compound; space group; method; result
C2H2Cl4; P212121, no. 19; r2SCAN+rVV10; "mean Bader charge (C) 0.26 e; mean Bader charge (H) 0.15 e; mean Bader charge (Cl) -0.21 e"
Ni9MoGe2; P4/mmm, no. 123; r2SCAN; "mean Bader charge (Mo) 0.78 e; mean Bader charge (Ni) -0.12 e; mean Bader charge (Ge) 0.16 e"
Co5TaTi4; P4/mmm, no. 123; r2SCAN; "mean Bader charge (Ti) 1.33 e; mean Bader charge (Ta) 0.81 e; mean Bader charge (Co) -1.22 e"
Rb3HBrCl; P21/m; r2SCAN+rVV10; "mean Bader charge (Rb) 0.82 e; mean Bader charge (H) -0.77 e; mean Bader charge (Br) -0.84 e; mean Bader charge (Cl) -0.86 e"
Ni2GdSi2; I4/mmm, no. 139; r2SCAN; "mean Bader charge (Gd) 1.59 e; mean Bader charge (Ni) -0.58 e; mean Bader charge (Si) -0.22 e"
C14H18Br4GeN2; C2/m; r2SCAN+rVV10; "mean Bader charge (N) -1.39 e; mean Bader charge (H) 0.06 e; mean Bader charge (Ge) 1.72 e; mean Bader charge (C) 0.14 e; mean Bader charge (Br) -0.51 e"
InNaF3; C2/m, no. 12; r2SCAN; "mean Bader charge (Na) 0.91 e; mean Bader charge (In) 1.52 e; mean Bader charge (F) -0.81 e"
TiRu4Al3; I4/mmm; r2SCAN; "mean Bader charge (Ti) 1.49 e; mean Bader charge (Ru) -1.86 e; mean Bader charge (Al) 1.98 e"
PdCo2Zr5; I4/mcm, no. 140; r2SCAN; "mean Bader charge (Zr) 1.17 e; mean Bader charge (Co) -1.88 e; mean Bader charge (Pd) -2.06 e"
Na2TeO3; P21/c, no. 14; r2SCAN; "mean Bader charge (Na) 0.88 e; mean Bader charge (Te) 2.24 e; mean Bader charge (O) -1.33 e"
Nb2AlB6; P6/mmm; r2SCAN; "mean Bader charge (Nb) 1.39 e; mean Bader charge (Al) 2.41 e; mean Bader charge (B) -0.86 e"
Ra5Po4S; Immm, no. 71; r2SCAN+rVV10; "mean Bader charge (Ra) 1.43 e; mean Bader charge (Po) -1.40 e; mean Bader charge (S) -1.52 e"
TaNa2RbO4; I-42m, no. 121; r2SCAN; "mean Bader charge (Rb) 0.84 e; mean Bader charge (Na) 0.88 e; mean Bader charge (Ta) 2.74 e; mean Bader charge (O) -1.34 e"
YMgAu4; C2/m; r2SCAN; "mean Bader charge (Y) 1.82 e; mean Bader charge (Mg) 1.64 e; mean Bader charge (Au) -0.86 e"
C12H24HgI2O6; C2/m, no. 12; r2SCAN+rVV10; "mean Bader charge (Hg) 0.67 e; mean Bader charge (H) 0.03 e; mean Bader charge (C) 0.51 e; mean Bader charge (O) -1.12 e; mean Bader charge (I) -0.33 e"
Mg2In2Ga15; R-3m; r2SCAN; "mean Bader charge (Mg) 1.56 e; mean Bader charge (In) 0.24 e; mean Bader charge (Ga) -0.24 e"
Zr2Se3S; Pmn21, no. 31; r2SCAN+rVV10; "mean Bader charge (Zr) 2.07 e; mean Bader charge (Se) -1.01 e; mean Bader charge (S) -1.12 e"
CdAg2GeTe2Se2; Fmm2, no. 42; r2SCAN+rVV10; "mean Bader charge (Ag) 0.23 e; mean Bader charge (Cd) 0.71 e; mean Bader charge (Ge) 0.75 e; mean Bader charge (Te) -0.33 e; mean Bader charge (Se) -0.62 e"
Cu13Zn3; P-6m2; r2SCAN; "mean Bader charge (Cu) -0.05 e; mean Bader charge (Zn) 0.23 e"
GaIn4Ba2Ge3; P-4m2, no. 115; r2SCAN; "mean Bader charge (Ba) 1.29 e; mean Bader charge (In) 0.06 e; mean Bader charge (Ga) -0.46 e; mean Bader charge (Ge) -0.78 e"
C13H8Br2O; Ccc2, no. 37; r2SCAN+rVV10; "mean Bader charge (C) 0.05 e; mean Bader charge (H) 0.09 e; mean Bader charge (O) -1.18 e; mean Bader charge (Br) -0.07 e"
Bi4Pd15Mg; P4/mmm, no. 123; r2SCAN; "mean Bader charge (Mg) 1.61 e; mean Bader charge (Pd) -0.29 e; mean Bader charge (Bi) 0.68 e"
Ga6RhCo5; Cmmm, no. 65; r2SCAN; "mean Bader charge (Co) -0.29 e; mean Bader charge (Rh) -0.86 e; mean Bader charge (Ga) 0.38 e"
ZrCrAgS4; Cm, no. 8; r2SCAN; "mean Bader charge (Ag) 0.54 e; mean Bader charge (Cr) 1.40 e; mean Bader charge (Zr) 2.18 e; mean Bader charge (S) -1.03 e"
Ga6Mg2Ca; Immm, no. 71; r2SCAN; "mean Bader charge (Ca) 1.41 e; mean Bader charge (Mg) 1.58 e; mean Bader charge (Ga) -0.76 e"
Ba3RuC3N3; P63/m, no. 176; r2SCAN; "mean Bader charge (Ba) 1.45 e; mean Bader charge (Ru) -0.11 e; mean Bader charge (C) 0.24 e; mean Bader charge (N) -1.65 e"
C12H24MnN10O10; P-1; r2SCAN+rVV10; "mean Bader charge (Mn) 1.61 e; mean Bader charge (C) 0.91 e; mean Bader charge (O) -1.27 e; mean Bader charge (N) -0.84 e; mean Bader charge (H) 0.36 e"
Ca2Rh3ZnGe4; P-4m2; r2SCAN; "mean Bader charge (Ca) 1.42 e; mean Bader charge (Rh) -0.89 e; mean Bader charge (Zn) 0.17 e; mean Bader charge (Ge) -0.08 e"
Ag5As; Amm2, no. 38; r2SCAN; "mean Bader charge (Ag) 0.05 e; mean Bader charge (As) -0.23 e"
InZn2SbO6; R3, no. 146; r2SCAN; "mean Bader charge (Zn) 1.35 e; mean Bader charge (In) 2.02 e; mean Bader charge (Sb) 3.05 e; mean Bader charge (O) -1.30 e"
Pd8YCaB2; P6/mmm, no. 191; r2SCAN; "mean Bader charge (Ca) 1.42 e; mean Bader charge (Y) 1.85 e; mean Bader charge (Pd) -0.45 e; mean Bader charge (B) 0.16 e"
Pd2YBa3O9; P63/mmc, no. 194; r2SCAN; "mean Bader charge (Ba) 1.61 e; mean Bader charge (Y) 2.18 e; mean Bader charge (Pd) 1.54 e; mean Bader charge (O) -1.12 e"